Calculated properties

Crystal  Space group  Case  Method  Result
La17Al4V9N33  F-43m  -  hybrid DFT (HSE06)  calculated VBM–CBM gap 0.00 eV
inverse spinel Fe2CuO4  Imma  at a temperature of 300 K  r2SCAN+U  cubic-to-harmonic force ratio in percent at classical thermal displacements 18; percent 4-phonon contribution to τ⁻¹ of heat-carrying phonons 7; 100 × κC/(κP + κC) 3